Compound & Symmetry & Method & Volume by a learned potential, on a structure that it relaxed and DFT didn't [Å³ per atom] & Formation energy by a learned potential, on a structure that it relaxed and DFT didn't [eV per atom] & Energy above rivals by a learned potential, on a structure that it relaxed and DFT didn't [meV per atom] \\
\hline
BaVAs$_2$ & P6$_3$/mmc, No. 194 & a learned potential, on a structure that the potential relaxed and DFT didn't & 23.33 & -0.666 & 259 \\